Calculated properties

Ga (space group Cmce) by MACE-MPA-0 (machine-learned potential) -> unit cell volume (8 atoms) 162.0 Å³
Cu3AgI4 (space group P-43m) by MACE-MPA-0 (machine-learned potential) -> unit cell volume (Z = 1) 240.7 Å³
MoCo4Rh2Ga (space group P4/mmm) by SevenNet-l3i5 (machine-learned potential) -> unit cell volume 100.6 Å³, number of formula units Z 1, volume per atom 12.57 Å³
NaLaZr2O6 (space group Imm2) by DFT (PBEsol) -> unit cell volume 267.2 Å³, number of atoms in the cell 20, volume per atom 13.36 Å³
Nb2InSn (space group Pmm2) by r2SCAN meta-GGA -> unit cell volume (Z = 11) 902.4 Å³
half-Heusler YPdSb by r2SCAN meta-GGA -> unit cell volume (12 atoms) 284.2 Å³
WIn31P32 (space group P-43m) by r2SCAN+rVV10 -> unit cell volume (Z = 1) 1622 Å³
Sr3Ga2P4 (space group C2/c) by r2SCAN+rVV10 -> unit cell volume (Z = 4) 887.0 Å³
ScPdCu2Ni2 (space group Imm2) by HSE06 hybrid DFT -> unit cell volume 158.2 Å³, number of formula units Z 2
SiC (space group P3m1) by PET-OMat-S (machine-learned potential) -> unit cell volume (Z = 5) 104.9 Å³, volume per atom 10.49 Å³
ZrNbTi2Ge2Si6 (space group C2) by DFT (PBEsol) -> unit cell volume 358.5 Å³, number of atoms in the cell 24, volume per atom 14.94 Å³
molybdenite (molybdenum disulphide) (space group P63/mmc) by r2SCAN+rVV10 -> unit cell volume 109.3 Å³, number of formula units Z 2
antiperovskite La3AlN (space group Pm-3m) by DFT (PBE) -> unit cell volume (Z = 1) 134.6 Å³
Ta2CSeTe (space group Cm) by BEEF-vdW -> unit cell volume 191.4 Å³, number of atoms in the cell 10
fcc yttrium by DFT (PBEsol) -> unit cell volume (4 atoms) 122.9 Å³
CsCdTlF4 (space group I4mm) by HSE06 hybrid DFT -> unit cell volume (14 atoms) 292.1 Å³
Fe11Si5 (space group Pm-3m) by r2SCAN meta-GGA -> unit cell volume 169.6 Å³, number of atoms in the cell 16
Sr2Au (space group Cmce) by HSE06 hybrid DFT -> unit cell volume 522.4 Å³, number of formula units Z 4
ZrPt3Si4 (space group Pm) by DFT (PBEsol) -> unit cell volume (Z = 1) 127.4 Å³, volume per atom 15.93 Å³
WAg2Cu (space group P4/mmm) by DFT (PBEsol) -> unit cell volume (4 atoms) 59.75 Å³, volume per atom 14.94 Å³
AlB2-type yttrium diboride by DFT (PBE) -> unit cell volume (3 atoms) 36.17 Å³
B3 beryllium telluride by revPBE0 -> unit cell volume 181.6 Å³, number of formula units Z 4
Cs2RbTl3I6 (space group C2/m) by r2SCAN meta-GGA -> unit cell volume (24 atoms) 1194 Å³
KAgBa2Sb2 (space group P-6m2) by DFT (PBEsol) -> unit cell volume 411.0 Å³, number of atoms in the cell 12